Crystal  Space group  Method  Result
hexagonal Au<sub>4</sub>C<sub>2</sub>Ti<sub>3</sub>  P6<sub>3</sub>/mmc, #194  r²SCAN  unit cell volume 265.0 Å³; number of atoms in the cell 18
rhombohedral CoNi<sub>2</sub>Si<sub>4</sub>  R-3m, #166  DFT-LDA  unit cell volume (hexagonal axes, 21 atoms) 260.3 Å³
trigonal AlPt<sub>2</sub>Sb<sub>3</sub>Ta<sub>18</sub>  P-3, #147  r2SCAN+rVV10  unit cell volume 424.3 Å³; number of formula units Z 1; volume per atom 17.68 Å³
MnRhAs  P-62m  r²SCAN  unit cell volume (Z = 3) 135.1 Å³
CaFeVO4  Pnma  r2SCAN+U  unit cell volume (Z = 4) 351.4 Å³
DyRu3B2  P6/mmm  r²SCAN  unit cell volume 78.24 Å³; number of atoms in the cell 6
tetragonal AlCuTe<sub>2</sub>  I-42d, #122  GGA-PBEsol  unit cell volume 430.5 Å³; number of formula units Z 4
cubic CuMg<sub>2</sub>Ni  Fm-3m, #225  DFT-LDA  unit cell volume 219.6 Å³; number of atoms in the cell 16